Calculated properties

* LiTlGe (space group F-43m): GGA-PBEsol unit cell volume 265.3 Å³, number of formula units Z 4
* ZrTi3B2 (space group #2): r2SCAN meta-GGA cell volume V 167.7 Å³, number of formula units Z 2
* lacunar spinel GaMo4S8 (space group #216): vdW-DF-cx cell volume 911.6 Å³, number of atoms in the cell 52, volume per atom 17.53 Å³
* HfZrAu8 (space group P4/m): r2SCAN meta-GGA cell volume 179.2 Å³, number of atoms in the cell 10
* RuAl3 (space group P63/mmc): r2SCAN meta-GGA unit cell volume (8 atoms) 121.7 Å³
* NpSn3 (space group #123): PET-OMat-S (machine-learned potential) volume of the unit cell 101.4 Å³, number of formula units Z 1, volume per atom 25.34 Å³
* YAu4Hg2 (space group I4/mmm): r2SCAN meta-GGA volume of the unit cell 287.0 Å³, number of atoms in the cell 14
* Ra2ScUO6 (space group Fm-3m): r2SCAN meta-GGA unit cell volume (40 atoms) 634.4 Å³
* Cu2SnTe3 (space group #6): rev-vdW-DF2 cell volume 309.5 Å³, number of formula units Z 2
* Li2Nd (space group I4/mmm): r²SCAN+rVV10 unit cell volume 461.7 Å³, number of atoms in the cell 18
* Sc2SbSe (space group #166): GAM cell volume (hexagonal axes) 280.9 Å³, number of formula units Z 3
* Pd8In2Se (space group #123): DFT-LDA conventional cell volume 170.1 Å³, number of atoms in the cell 11, volume per atom 15.46 Å³
* InSiCN (space group P3m1): MACE-MPA-0+D3(BJ) (machine-learned potential) volume of the conventional unit cell (Z = 1) 49.88 Å³, volume per atom 12.47 Å³
* TiCoPtAl (space group I-4m2): r2SCAN meta-GGA volume of the unit cell 108.5 Å³, number of atoms in the cell 8
* Sr7Bi12MgO38 (space group #146): r²SCANh volume of the conventional unit cell (hexagonal axes) 2711 Å³, number of atoms in the cell 174
* Mg2TeS (space group #8): r²SCAN+D3(BJ) volume of the conventional unit cell 216.8 Å³, number of atoms in the cell 8